First-principles data

With GGA-PBE, we obtain for InAlO3 in C2/m an Al–neighbour distance averaged over the 6 closest atoms of 1.979 Å.